Calculated properties

Calculations on monoclinic La₂IrSn₃ (space group No. 8) with DFT (r2SCAN) yield an interband part of Im ε(ω) at a photon energy of 0.5 eV of 44, an interband part of Im ε(ω) at a photon energy of 0.75 eV of 43, an interband part of Im ε(ω) at a photon energy of 1 eV of 33, an interband part of Im ε(ω) at a photon energy of 1.25 eV of 31, an interband part of Im ε(ω) at a photon energy of 1.5 eV of 25 and an interband part of Im ε(ω) at a photon energy of 2 eV of 21. With DFT (r2SCAN), we obtain for Ti2AuGa (space group P4/mmm) an interband part of Im ε(ω) at a photon energy of 0.5 eV of 41, an interband part of Im ε(ω) at a photon energy of 0.75 eV of 33, an interband part of Im ε(ω) at a photon energy of 1 eV of 30, an interband part of Im ε(ω) at a photon energy of 1.25 eV of 28, an interband part of Im ε(ω) at a photon energy of 1.5 eV of 24 and an interband part of Im ε(ω) at a photon energy of 2 eV of 17. With DFT (r2SCAN), we obtain for Ta2RuPt (space group P4/mmm) an interband part of Im ε(ω) at a photon energy of 3 eV of 22 and an interband part of Im ε(ω) at a photon energy of 5 eV of 11. With DFT (r2SCAN), we obtain for orthorhombic YPdGe₂ (space group No. 63) an interband part of Im ε(ω) at a photon energy of 0.5 eV of 38, an interband part of Im ε(ω) at a photon energy of 0.75 eV of 41, an interband part of Im ε(ω) at a photon energy of 1 eV of 40, an interband part of Im ε(ω) at a photon energy of 1.25 eV of 23, an interband part of Im ε(ω) at a photon energy of 1.5 eV of 17 and an interband part of Im ε(ω) at a photon energy of 2 eV of 15. With r2SCAN+rVV10, we obtain for Ba2PdAs2 (space group C2/m) an interband part of Im ε(ω) at a photon energy of 3 eV of 8.5 and an interband part of Im ε(ω) at a photon energy of 5 eV of 6.9. With DFT (r2SCAN), we obtain for tetragonal La₂AgAu₃Si₄ (space group No. 115) an interband part of Im ε(ω) at a photon energy of 0.5 eV of 37, an interband part of Im ε(ω) at a photon energy of 0.75 eV of 33, an interband part of Im ε(ω) at a photon energy of 1 eV of 32, an interband part of Im ε(ω) at a photon energy of 1.25 eV of 21, an interband part of Im ε(ω) at a photon energy of 1.5 eV of 17 and an interband part of Im ε(ω) at a photon energy of 2 eV of 19. Calculations on tetragonal La₂IrPd₃Al₄ (space group No. 115) with DFT (r2SCAN) yield an interband part of Im ε(ω) at a photon energy of 0.5 eV of 79, an interband part of Im ε(ω) at a photon energy of 0.75 eV of 52, an interband part of Im ε(ω) at a photon energy of 1 eV of 42, an interband part of Im ε(ω) at a photon energy of 1.25 eV of 25, an interband part of Im ε(ω) at a photon energy of 1.5 eV of 18 and an interband part of Im ε(ω) at a photon energy of 2 eV of 16. Calculations on monoclinic Mg₈Ir₂Ag (space group No. 12) with DFT (r2SCAN) yield an interband part of Im ε(ω) at a photon energy of 3 eV of 11 and an interband part of Im ε(ω) at a photon energy of 5 eV of 3.7. Calculations on monoclinic PtCu₂Au₆ (space group No. 12) with DFT (r2SCAN) yield an interband part of Im ε(ω) at a photon energy of 0.5 eV of 47, an interband part of Im ε(ω) at a photon energy of 0.75 eV of 29, an interband part of Im ε(ω) at a photon energy of 1 eV of 15, an interband part of Im ε(ω) at a photon energy of 1.25 eV of 12, an interband part of Im ε(ω) at a photon energy of 1.5 eV of 12 and an interband part of Im ε(ω) at a photon energy of 2 eV of 12. Calculations on tetragonal Pd₅CuAg₂ (space group No. 139) with DFT (r2SCAN) yield an interband part of Im ε(ω) at a photon energy of 0.5 eV of 51, an interband part of Im ε(ω) at a photon energy of 0.75 eV of 43, an interband part of Im ε(ω) at a photon energy of 1 eV of 32, an interband part of Im ε(ω) at a photon energy of 1.25 eV of 25, an interband part of Im ε(ω) at a photon energy of 1.5 eV of 19 and an interband part of Im ε(ω) at a photon energy of 2 eV of 14. Calculations on monoclinic Zr₂Pd₃Cu₄ (space group No. 12) with DFT (r2SCAN) yield an interband part of Im ε(ω) at a photon energy of 0.5 eV of 40, an interband part of Im ε(ω) at a photon energy of 0.75 eV of 34, an interband part of Im ε(ω) at a photon energy of 1 eV of 29, an interband part of Im ε(ω) at a photon energy of 1.25 eV of 22, an interband part of Im ε(ω) at a photon energy of 1.5 eV of 19 and an interband part of Im ε(ω) at a photon energy of 2 eV of 20. With DFT (r2SCAN), we obtain for tetragonal TaZn₂Ga₄ (space group No. 139) an interband part of Im ε(ω) at a photon energy of 3 eV of 22 and an interband part of Im ε(ω) at a photon energy of 5 eV of 9.5.